## Sc5Se2 (C2/c)
r2SCAN results
cell volume: 617.1 Å³
number of formula units Z: 4